Computed values

PdAg2Au (P4/mmm)
functional: GGA-PBE
total magnetic moment per atom: 0.00 μ_B/atom

LiFeS2 (Pna21)
functional: r2SCAN meta-GGA
total magnetic moment per atom: 0.00 μ_B/atom

Ba2TiTaS6 (P-3m1)
functional: r²SCAN+rVV10
total magnetic moment per atom: 0.00 μ_B/atom

FeSbS (P21/c)
functional: GGA-PBEsol
total magnetic moment per atom: 0.00 μ_B/atom

Rb2NbO3F (Cm)
functional: GGA-PBEsol
total magnetic moment per atom: 0.00 μ_B/atom

YbGaAl (P-3m1)
functional: r2SCAN meta-GGA
total magnetic moment per atom: 0.00 μ_B/atom

BaLuBiS4 (Pnma)
functional: GGA-PBEsol
total magnetic moment per atom: 0.00 μ_B/atom

Sr2In (Pnma)
functional: r2SCAN meta-GGA
total magnetic moment per atom: 0.00 μ_B/atom

SrCu2Au3 (P6/mmm)
functional: GGA-PBEsol
total magnetic moment per atom: 0.00 μ_B/atom

Li3BN2 (I4/mmm)
functional: r²SCAN+rVV10
total magnetic moment per atom: 0.00 μ_B/atom

Ba2GdAlO5 (P21/m)
functional: r2SCAN meta-GGA
total magnetic moment per atom: 0.00 μ_B/atom

Sc2OsB2 (Immm)
functional: r2SCAN meta-GGA
total magnetic moment per atom: 0.00 μ_B/atom